ordered CaLaTa0.5Nb0.5VO6 (Pc) was studied in r2SCAN+U, where its cell volume (40 atoms) equals 498.8 Å³. Within PET-MAD-S 1.6 (machine-learned potential), Mg2BeN2 (I4/mmm) is found to have a cell volume of 106.2 Å³ and a number of atoms in the cell of 10. Li3FeN2 (Ibam) was studied in r²SCAN, where its cell volume equals 207.4 Å³ and its number of atoms in the cell equals 24. ordered Mg0.25Zn0.75S (C2/m) was studied in LC-ωPBE, where its cell volume (16 atoms) equals 258.2 Å³. Within GGA-PBE, InAsF4 (Cmmm) is found to have a cell volume of 233.6 Å³ and a number of formula units Z of 2. Within r²SCAN, AcMgTlH (P4/nmm) is found to have a cell volume of 185.9 Å³ and a number of formula units Z of 2. Within PET-MAD-S 1.6 (machine-learned potential), IrAl2 (P4/mmm) is found to have a cell volume (3 atoms) of 50.34 Å³. Within r²SCAN, Y4Hf3O12 (P-1) is found to have a cell volume of 495.1 Å³, a number of formula units Z of 2 and a volume per atom of 13.03 Å³. Within GFN1-xTB (tight binding), Ge11Si (Cm) is found to have a cell volume (24 atoms) of 580.1 Å³ and a volume per atom of 24.17 Å³. Within AM05, HfTaCSb (P63mc) is found to have a cell volume (8 atoms) of 129.4 Å³. K3Mg2F7 (I4/mmm) was studied in r²SCAN, where its cell volume (24 atoms) equals 329.8 Å³. BaPb2PdO4 (I4/mmm) was studied in r²SCAN, where its cell volume equals 268.8 Å³ and its number of atoms in the cell equals 16. Within r²SCAN, Y2ScTe4 (C2/m) is found to have a cell volume of 451.4 Å³, a number of atoms in the cell of 14 and a volume per atom of 32.24 Å³. Within r²SCAN, AcInO2Se (P21/m) is found to have a cell volume of 230.0 Å³ and a number of atoms in the cell of 10. GdZrP (I4/mmm) was studied in r²SCAN, where its cell volume (12 atoms) equals 256.1 Å³. Ti3N2O3 (Cmc21) was studied in PET-OMat-S (machine-learned potential), where its cell volume equals 375.7 Å³, its number of formula units Z equals 4 and its volume per atom equals 11.74 Å³.